CePtBr6 [C2/m] by r2SCAN+rVV10 → electron effective mass for density of states calculations 20 mₑ, N$_c$ at 300 K 2.3e+21 cm⁻³, energy difference between the first and second conduction bands 0.00 eV, hole effective mass 2.1 mₑ, hole density-of-states effective mass 5.8 mₑ, N$_v$ at 300 K 3.5e+20 cm⁻³
orthorhombic CoFeF$_4$ [Pnc2, no. 30] by r2SCAN+U → electron effective mass for density of states calculations 31 mₑ, N$_c$ at 300 K 4.3e+21 cm⁻³, splitting between the lowest CB and the next like-spin CB 0.23 eV, hole effective mass 42 mₑ, hole density-of-states effective mass 26 mₑ, N$_v$ at 300 K 3.2e+21 cm⁻³
Ag2Cr2SnS6 [C2/m] by DFT-r2SCAN → electron effective mass for density of states calculations 4.8 mₑ, N$_c$ at 300 K 2.6e+20 cm⁻³, splitting between the lowest CB and the next like-spin CB 0.02 eV, hole effective mass 1.5 mₑ, hole density-of-states effective mass 1.8 mₑ, N$_v$ at 300 K 6.2e+19 cm⁻³
triclinic C$_7$H$_9$Cl$_3$GaN [P-1, no. 2] by r2SCAN+rVV10 → electron effective mass for density of states calculations 9.7 mₑ, N$_c$ at 300 K 7.6e+20 cm⁻³, energy difference between the first and second conduction bands 0.01 eV, hole effective mass 6.2 mₑ, hole density-of-states effective mass 8.3 mₑ, N$_v$ at 300 K 6e+20 cm⁻³
Cs2Np2(PO4)F7 [P21/c] by DFT-r2SCAN → electron effective mass for density of states calculations 10 mₑ, N$_c$ at 300 K 8.3e+20 cm⁻³, splitting between the lowest CB and the next like-spin CB 0.00 eV, E$_{CBM}$(opposite spin) − E$_{CBM}$ 0.98 eV, hole density-of-states effective mass 11 mₑ, N$_v$ at 300 K 8.9e+20 cm⁻³
rhombohedral TlCdSF [R-3m, no. 166] by r2SCAN+rVV10 → electron effective mass for density of states calculations 0.35 mₑ, N$_c$ at 300 K 5.2e+18 cm⁻³, energy difference between the first and second conduction bands 0.13 eV, hole effective mass 1.3 mₑ, hole density-of-states effective mass 4.5 mₑ, N$_v$ at 300 K 2.4e+20 cm⁻³
trigonal ZnS [P3m1, no. 156] by DFT-r2SCAN → electron effective mass for density of states calculations 0.20 mₑ, N$_c$ at 300 K 2.3e+18 cm⁻³, energy difference between the first and second conduction bands 0.01 eV, hole effective mass 1.4 mₑ, hole density-of-states effective mass 1.9 mₑ, N$_v$ at 300 K 6.6e+19 cm⁻³ [measured: ZnS (phase not stated): hole mass 0.58 m_e]
monoclinic AgC$_2$O$_2$ [P2$_1$/c, no. 14] by r2SCAN+rVV10 → electron effective mass for density of states calculations 0.59 mₑ, N$_c$ at 300 K 1.1e+19 cm⁻³, energy difference between the first and second conduction bands 0.88 eV, hole effective mass 2.7 mₑ, hole density-of-states effective mass 4.6 mₑ, N$_v$ at 300 K 2.4e+20 cm⁻³